First-principles data

- Y2CuO4 [I4/mmm]: r²SCAN+U calculated least direct gap 1.55 eV
- LuBi2O4I [P4/mmm]: r²SCAN+SOC undoped conductivity over relaxation time (900 K) 0.0018 ×10¹⁸ per Ω m s